Formula  Space group  Method  50 K vibrational entropy [J/(mol K)]  100 K vibrational entropy [J/(mol K)]  200 K vibrational entropy [J/(mol K)]  298 K vibrational entropy [J/(mol K)]  600 K vibrational entropy [J/(mol K)]  1000 K vibrational entropy [J/(mol K)]  lab value
Al₄SiO₈  C2/m, No. 12  DFT (r2SCAN)  1  16  74  140  312  464  -
CoF2  P42/mnm  r²SCAN+U  4.2  17.7  47.1  70.8  118.8  156.0  standard entropy 82 J/(mol K) (tetragonal, 298 K)
Ca2TiNbO6  P21/m  r²SCAN+U  7  38  119  190  343  465  -
Ho₂Se₃  Fddd, No. 70  r²SCAN+rVV10  27.0  77.5  151.0  198.0  283.5  347.0  -
ScWMoO6  P-31c  r²SCAN+U  7.2  32.4  95.4  154.8  287.1  396.0  -
Mg₂MnSnO₆  R3, No. 146  r²SCAN+U  4  22  85  148  294  415  -
Cs₈Ta₆O₁₉  I4/m, No. 87  DFT (r2SCAN)  185  393  716  964  1468  1874  -
SrGe₄O₉  P321, No. 150  DFT (r2SCAN)  21  71  175  263  463  630  -
BaIn₂(P₂O₇)₂  C2/c, No. 15  DFT (r2SCAN)  36  113  260  382  664  905  -
HoAlO3  Pnma  DFT (r2SCAN)  4.5  18.0  50.5  82.0  154.5  214.5  -
scheelite-type LiYbF₄  -  DFT (r2SCAN)  9.0  33.0  88.2  133.8  228.6  303.0  -
LaP₅O₁₄  P2₁/c, No. 14  DFT (r2SCAN)  30  94  222  332  590  816  -